Calculations on Cd3MnS4 [P-43m] with HSE06 yield a largest atomic moment of 4.35 μB, a magnetisation of 0.00 T and a lead of parallel spins over the best other order of -4 meV per magnetic atom. Calculations on rhombohedral ordered Zr$_{0.25}$Ti$_{0.75}$Sb [#146] with r2SCAN yield an electrons per atom (filled shells, Sb 5p) of 3.6 and a band centre from the Fermi level (filled shells, Sb 5p) of -3.49 eV.